Computed values

Compound & Symmetry & Theory & Result \\
\hline
Ba3As2P & P-62m & optB88-vdW & unit-cell volume 422.0 Å³; number of atoms in the cell 12 \\
BaPd(SeO3)2 & C2/c & r²SCAN & unit cell volume (40 atoms) 692.8 Å³ \\
samarium nitride & Fm-3m & r²SCAN+rVV10 & cell volume V 128.0 Å³; number of atoms in the cell 8 \\
Ga3Al2AsSb4 & Imm2 & GGA-PBEsol & unit cell volume 551.7 Å³; number of formula units Z 2; volume per atom 27.59 Å³ \\
SrSnSe2 & Cm & r²SCAN0 & unit cell volume 238.5 Å³; number of atoms in the cell 8 \\
Sc2SbTe & R3m & GGA-PBEsol & conventional cell volume (hexagonal axes, Z = 3) 296.5 Å³; volume per atom 24.71 Å³ \\
GdCuSn & P63mc & MACE-MPA-0 (machine-learned potential) & volume of the unit cell 134.0 Å³; number of atoms in the cell 6 \\
HfTi3O8 & P-4m2 & GFN1-xTB (tight binding) & unit cell volume 129.9 Å³; number of formula units Z 1 \\
Er2GaSe & Cmcm & r²SCAN+rVV10 & unit cell volume 361.0 Å³; number of formula units Z 4 \\
Ba2SnZrO6 & P4/mmm & GGA-PBEsol & volume of the unit cell 143.3 Å³; number of atoms in the cell 10 \\
NaLi2Zn3P3 & R3m & r²SCAN & unit cell volume (hexagonal axes, 27 atoms) 470.1 Å³ \\
BaAg2Bi2 & P4/nmm & r²SCAN & volume of the unit cell (10 atoms) 294.3 Å³ \\
Sc6Ga2N & Fm-3m & r²SCAN & conventional cell volume 676.1 Å³; number of formula units Z 4 \\
ordered Mg0.5Zn0.5O & Pmc21 & GGA-PBE & unit cell volume (8 atoms) 98.18 Å³ \\
RbSc2F7 & Cmmm & r²SCAN & unit cell volume 286.0 Å³; number of atoms in the cell 20 \\
TaNb & R-3m & GGA-PBEsol & unit-cell volume (hexagonal axes) 105.2 Å³; number of atoms in the cell 6 \\
Zn3HgS4 & P-43m & GGA-PBEsol & cell volume V 165.3 Å³; number of formula units Z 1 \\
L12 HfIr3 & - & MS-PBEl & unit-cell volume (Z = 1) 60.07 Å³; volume per atom 15.02 Å³ \\
Co4In3Sn2Sb & P3m1 & GGA-PBEsol & volume of the conventional unit cell 180.7 Å³; number of atoms in the cell 10; volume per atom 18.07 Å³ \\
ordered NaAlS1.5Se0.5 & C2 & GGA-PBEsol & unit cell volume (16 atoms) 369.2 Å³ \\
Ga3Al2NP4 & R3m & GFN1-xTB (tight binding) & unit cell volume (hexagonal axes) 607.8 Å³; number of atoms in the cell 30 \\
LaAgAl3 & I4mm & GGA-PBE & unit cell volume (Z = 2) 213.0 Å³; volume per atom 21.30 Å³ \\
arsenic pentoxide & P212121 & RPBE & cell volume V (28 atoms) 369.3 Å³ \\
Y3CuO6 & P-1 & GGA-PBEsol & cell volume V 126.4 Å³; number of formula units Z 1 \\